{"compound": "orthorhombic Li2BiSbO6", "space_group": "Amm2", "method": "PBE", "cell volume (Z = 2) [Å³]": 313.8}